Computed values

| Formula | Symmetry | Functional | Remark | RPA-calculated E_form [eV per atom] |
|---|---|---|---|---|
| orthorhombic RhLaSb | Pnma | the RPA on formation and cohesion (on r²SCAN's orbitals) | - | -1.032 |
| monoclinic Zr8C3N2 | C2/m | the RPA on formation and cohesion (on r²SCAN's orbitals) | from hcp Zr | -1.11 |